First-principles data

CuMg30AlO32 [P4/mmm, No. 123], absolute temperature 300 K by r²SCAN -> heat-carrier mean free path (median) 150 nm, median velocity of the phonons responsible for heat conduction 5.9 km/s, median τ_ph (heat carriers) 28 ps
CsAuS3 [C2/c, No. 15], absolute temperature 300 K by r²SCAN+rVV10 -> heat-carrier mean free path (median) 6.2 nm, median velocity of the phonons responsible for heat conduction 1.3 km/s, median τ_ph (heat carriers) 4.8 ps